Simulation summary

[r2SCAN] CeAcVN4 (space group Cmcm): interband ε2 (0.5 eV) = 5.5, interband ε2 (0.75 eV) = 5.0, interband ε2 (1 eV) = 5.9, interband ε2 (1.25 eV) = 8.5, interband ε2 (1.5 eV) = 11, interband ε2 (2 eV) = 11
[r2SCAN+rVV10] Y4PI5 (space group C2/m): interband ε2 (3 eV) = 2.2, interband ε2 (5 eV) = 5.5
[r2SCAN] Li4NbO4 (space group I4/m): interband ε2 (3 eV) = 0.18, interband ε2 (5 eV) = 0.65
[r2SCAN] Al2Pt5Si (space group Pbam, #55): interband ε2 (0.5 eV) = 43, interband ε2 (0.75 eV) = 34, interband ε2 (1 eV) = 44, interband ε2 (1.25 eV) = 36, interband ε2 (1.5 eV) = 26, interband ε2 (2 eV) = 15
[r2SCAN] La3Ru2Cu2Ge4 (space group Immm): interband ε2 (0.5 eV) = 43, interband ε2 (0.75 eV) = 28, interband ε2 (1 eV) = 29, interband ε2 (1.25 eV) = 18, interband ε2 (1.5 eV) = 16, interband ε2 (2 eV) = 17
[r2SCAN] Mn2CaC2 (space group I4/mmm, #139): interband ε2 (3 eV) = 6.4, interband ε2 (5 eV) = 8.8
[r2SCAN] Co6Ge2C (space group P4/mmm, #123): interband ε2 (0.5 eV) = 40, interband ε2 (0.75 eV) = 32, interband ε2 (1 eV) = 32, interband ε2 (1.25 eV) = 30, interband ε2 (1.5 eV) = 30, interband ε2 (2 eV) = 23
[r2SCAN] Hf5Ge3B (space group P63/mcm): interband ε2 (0.5 eV) = 67, interband ε2 (0.75 eV) = 26, interband ε2 (1 eV) = 18, interband ε2 (1.25 eV) = 19, interband ε2 (1.5 eV) = 16, interband ε2 (2 eV) = 15
[r2SCAN] SrPdAu4 (space group F-43m): interband ε2 (0.5 eV) = 0.07, interband ε2 (0.75 eV) = 9.8, interband ε2 (1 eV) = 67, interband ε2 (1.25 eV) = 59, interband ε2 (1.5 eV) = 29, interband ε2 (2 eV) = 12
[r2SCAN] IrZr3Sc3Te2 (space group P-62m, #189): interband ε2 (3 eV) = 11, interband ε2 (5 eV) = 7.5
[r2SCAN] CuPdHfSi2 (space group I-4m2, #119): interband ε2 (0.5 eV) = 74, interband ε2 (0.75 eV) = 43, interband ε2 (1 eV) = 20, interband ε2 (1.25 eV) = 15, interband ε2 (1.5 eV) = 16, interband ε2 (2 eV) = 21
[r2SCAN] NiIrSi (space group Pnma): interband ε2 (0.5 eV) = 59, interband ε2 (0.75 eV) = 47, interband ε2 (1 eV) = 39, interband ε2 (1.25 eV) = 37, interband ε2 (1.5 eV) = 32, interband ε2 (2 eV) = 24
[r2SCAN] NiFeV2 (space group P4/mmm, #123): interband ε2 (3 eV) = 19, interband ε2 (5 eV) = 10
[r2SCAN] AuGe2 (space group Pnnm, #58): interband ε2 (3 eV) = 23, interband ε2 (5 eV) = 4.8
[r2SCAN] Al5Cu3Y2 (space group Ibam, #72): interband ε2 (3 eV) = 16, interband ε2 (5 eV) = 7.4
[r2SCAN] AuP2 (space group C2/c, #15): interband ε2 (0.5 eV) = 35, interband ε2 (0.75 eV) = 21, interband ε2 (1 eV) = 15, interband ε2 (1.25 eV) = 8.7, interband ε2 (1.5 eV) = 6.2, interband ε2 (2 eV) = 7.5
[r2SCAN] Al5Ag5La2 (space group Pmmm, #47): interband ε2 (3 eV) = 13, interband ε2 (5 eV) = 6.7
[r2SCAN] ordered Ba0.8Sr0.2Zn (space group P4/mmm, #123): interband ε2 (0.5 eV) = 42, interband ε2 (0.75 eV) = 32, interband ε2 (1 eV) = 27, interband ε2 (1.25 eV) = 16, interband ε2 (1.5 eV) = 11, interband ε2 (2 eV) = 12
[r2SCAN] AgMg3Sc (space group C2/m, #12): interband ε2 (3 eV) = 11, interband ε2 (5 eV) = 3.3
[r2SCAN] ZrNiGe2 (space group P4/nmm): interband ε2 (0.5 eV) = 64, interband ε2 (0.75 eV) = 44, interband ε2 (1 eV) = 42, interband ε2 (1.25 eV) = 33, interband ε2 (1.5 eV) = 26, interband ε2 (2 eV) = 19
[r2SCAN] La2Zn2Ga (space group Cmmm): interband ε2 (3 eV) = 9.4, interband ε2 (5 eV) = 8.0
[r2SCAN] AuRhBa3 (space group P21/m, #11): interband ε2 (3 eV) = 7.6, interband ε2 (5 eV) = 3.3
[r2SCAN] Sn3PdSc3 (space group C2/m, #12): interband ε2 (0.5 eV) = 66, interband ε2 (0.75 eV) = 46, interband ε2 (1 eV) = 21, interband ε2 (1.25 eV) = 19, interband ε2 (1.5 eV) = 19, interband ε2 (2 eV) = 15
[r2SCAN] GaPtPdTi (space group I-4m2, #119): interband ε2 (0.5 eV) = 61, interband ε2 (0.75 eV) = 53, interband ε2 (1 eV) = 41, interband ε2 (1.25 eV) = 31, interband ε2 (1.5 eV) = 29, interband ε2 (2 eV) = 20
[r2SCAN] GaZn2NiLa (space group P4/mmm, #123): interband ε2 (3 eV) = 12, interband ε2 (5 eV) = 7.8
[r2SCAN] Rh5Ba2B4 (space group Fmmm, #69): interband ε2 (0.5 eV) = 32, interband ε2 (0.75 eV) = 26, interband ε2 (1 eV) = 25, interband ε2 (1.25 eV) = 28, interband ε2 (1.5 eV) = 22, interband ε2 (2 eV) = 16
[r2SCAN] MnNbTaB4 (space group Imm2, #44): interband ε2 (0.5 eV) = 47, interband ε2 (0.75 eV) = 47, interband ε2 (1 eV) = 45, interband ε2 (1.25 eV) = 34, interband ε2 (1.5 eV) = 27, interband ε2 (2 eV) = 21
[r2SCAN] NiMnP4 (space group P2/m, #10): interband ε2 (0.5 eV) = 0.48, interband ε2 (0.75 eV) = 5.4, interband ε2 (1 eV) = 9.8, interband ε2 (1.25 eV) = 15, interband ε2 (1.5 eV) = 24, interband ε2 (2 eV) = 25
[r2SCAN] CuNi9Ge2 (space group P4/mmm, #123): interband ε2 (3 eV) = 9.5, interband ε2 (5 eV) = 7.8
[r2SCAN] IrPtGe4 (space group I41/amd): interband ε2 (0.5 eV) = 46, interband ε2 (0.75 eV) = 37, interband ε2 (1 eV) = 35, interband ε2 (1.25 eV) = 35, interband ε2 (1.5 eV) = 30, interband ε2 (2 eV) = 15
[r2SCAN] Ir3NaB2 (space group P6/mmm, #191): interband ε2 (3 eV) = 10, interband ε2 (5 eV) = 8.1
[r2SCAN] ZrHf2Ca3As6 (space group C2/m, #12): interband ε2 (0.5 eV) = 1.8, interband ε2 (0.75 eV) = 0.37, interband ε2 (1 eV) = 3.3, interband ε2 (1.25 eV) = 20, interband ε2 (1.5 eV) = 21, interband ε2 (2 eV) = 16